Computed values

[rVV10] TaW₂MoSe₈ (Cm, no. 8), Se_W[0] (site 2 of 2), 24-atom cell: density of states within about 0.4 eV of the Fermi level = 0.263 states/eV per atom
[SCAN+rVV10] ZrPdGe (P-6m2): density of states within about 0.2 eV of the Fermi level = 0.376 states/eV per atom, mean Fermi velocity = 5.340 10⁵ m/s
[DFT-r2SCAN] LaCr₆S₈ (R-3, no. 148): formation energy = -1.16 eV per atom
[DFT-r2SCAN] NaC₃O₃N₃H₃Cl (P6₃/mmc, no. 194): electron effective mass = 2.70 electron masses